With LDA, we obtain for Ne (space group Fm$\bar{3}$m) an electron band mass of 0.72 m₀. Experiment gives Ne (solid, Fm-3m) an electron mass of 0.5 m_e (from Wannier series of Xe impurity, impurity exciton spectra).
Calculations on RbGeVTe$_{3}$ (space group P2$_{1}$/m) with r2SCAN+rVV10 yield an electron band mass of 6.40 m₀.
With PBEsol, we obtain for Cd$_{3}$Zn$_{2}$Se$_{4}$Te (space group Imm2) (remark: doubtful: the gap is so narrow that the bands may be inverted) an electron band mass of 0.06 m₀.
Calculations on Li$_{3}$PrAs$_{2}$ (space group P$\bar{3}$m1) with r2SCAN yield an electron band mass of 0.30 m₀.